First-principles data

rhombohedral W3Al2 [R-3m] was studied in GGA-PBEsol, where its cell volume (hexagonal axes, Z = 3) equals 228.3 Å³ and its volume per atom equals 15.22 Å³.
Within r²SCAN+rVV10, cubic Bi3In4Sb [P-43m] is found to have a volume of the conventional unit cell of 296.2 Å³ and a number of atoms in the cell of 8.
Sr2CaI6 [C2/m] was studied in PET-MAD-S 1.6+D3(BJ) (machine-learned potential), where its unit cell volume equals 779.5 Å³ and its number of atoms in the cell equals 18.
orthorhombic In3BP2As2 [Pmm2] was studied in r²SCAN, where its unit cell volume (Z = 1) equals 183.0 Å³ and its volume per atom equals 22.88 Å³.
Within PET-MAD-S 1.6 (machine-learned potential), trigonal AlGaNP [P3m1] is found to have a unit cell volume of 121.9 Å³ and a number of formula units Z of 2.
Ba2Ca2SbBiS [I4mm] was studied in HSE06, where its cell volume equals 503.0 Å³ and its number of formula units Z equals 2.
Within LDA, vacancy-ordered double perovskite rubidium hexachloroplatinate(IV) [Fm-3m] is found to have a unit cell volume (36 atoms) of 870.1 Å³.
Within SevenNet-l3i5 (machine-learned potential), monoclinic NbTaCN [Cm] is found to have a cell volume V of 359.2 Å³ and a number of atoms in the cell of 32.
Within r²SCAN, tetragonal Cd4O2TeSe [I-4] is found to have a volume of the unit cell of 365.6 Å³ and a number of formula units Z of 2.
Zn2Si2PSbAs2 [C2] was studied in GGA-PBEsol, where its unit cell volume (16 atoms) equals 351.4 Å³.
rhombohedral magnesium sulphide (MgS) [R3m] was studied in r²SCAN, where its unit-cell volume (hexagonal axes) equals 353.2 Å³ and its number of atoms in the cell equals 18.
B2NP [Pmc21] was studied in PET-OMAD-S (machine-learned potential), where its cell volume (8 atoms) equals 68.80 Å³.
FeSi2 [Cmce] was studied in HISS, where its volume of the conventional unit cell (Z = 16) equals 568.1 Å³ and its volume per atom equals 11.83 Å³.
Cs2MgPbTe4 [I-42m] was studied in HSE06, where its unit cell volume (Z = 2) equals 656.8 Å³.
Within PBE+D3(BJ), rhombohedral GaScSe2Te [R3m] is found to have a unit cell volume (hexagonal axes, 15 atoms) of 363.4 Å³ and a volume per atom of 24.23 Å³.
orthorhombic GaCuAsCl [I212121] was studied in GGA-PBE, where its cell volume (16 atoms) equals 371.5 Å³.
Within GGA-PBEsol, Pb2CdSnSe4 [R3m] is found to have a unit cell volume (hexagonal axes, 24 atoms) of 631.5 Å³.
Within PET-OMAD-S (machine-learned potential), hexagonal diamond elemental tin is found to have a volume of the conventional unit cell of 139.1 Å³, a number of atoms in the cell of 4 and a volume per atom of 34.78 Å³.
Within r²SCAN, cubic ordered Sc0.75In0.25N [Pm-3m] is found to have a conventional cell volume of 94.42 Å³ and a number of atoms in the cell of 8.
Within r²SCAN+rVV10, monoclinic Ag5S3 [P21/c] is found to have a conventional cell volume of 616.6 Å³, a number of formula units Z of 4 and a volume per atom of 19.27 Å³.
Within MACE-MPA-0 (machine-learned potential), orthorhombic titanium(IV) telluride (TiTe2) [Pbcn] is found to have a volume of the unit cell of 330.2 Å³ and a number of atoms in the cell of 12.
Within HSE06, trigonal Fe3CoMgKO8 [P3] is found to have a unit cell volume (14 atoms) of 173.6 Å³.
W2IrRh [Pmm2] was studied in r²SCAN, where its cell volume equals 59.01 Å³, its number of formula units Z equals 1 and its volume per atom equals 14.75 Å³.
TiVN2 [I41/amd] was studied in r²SCAN, where its unit cell volume equals 148.6 Å³, its number of formula units Z equals 4 and its volume per atom equals 9.290 Å³.
monoclinic SiTeS [C2/m] was studied in HSE06, where its volume of the unit cell (Z = 4) equals 459.8 Å³.
tetragonal Ga3AsSb2 [I-4m2] was studied in PET-OMat-S+D3(BJ) (machine-learned potential), where its unit-cell volume (Z = 2) equals 321.5 Å³ and its volume per atom equals 26.79 Å³.
WCl4 [C2/m] was studied in MS2, where its volume of the unit cell (Z = 4) equals 517.8 Å³ and its volume per atom equals 25.89 Å³.
Within r²SCAN, rhombohedral Ag4Y5KO10 [R-3m] is found to have a cell volume (hexagonal axes, Z = 3) of 983.4 Å³.
Within r²SCAN+rVV10, trigonal Zr2CS2 [P-3m1] is found to have a conventional cell volume (5 atoms) of 92.35 Å³.
orthorhombic calcium dioxide (CaO2) [Pnnm] was studied in r²SCAN+rVV10, where its cell volume V equals 72.24 Å³ and its number of atoms in the cell equals 6.
Within MACE-MPA-0 (machine-learned potential), Ru4Pd4Ni [I4/mmm] is found to have a unit cell volume (Z = 2) of 257.5 Å³.
Within PET-OMat-S (machine-learned potential), Ba2SrAl2As4 [C2/m] is found to have a unit cell volume (18 atoms) of 520.3 Å³.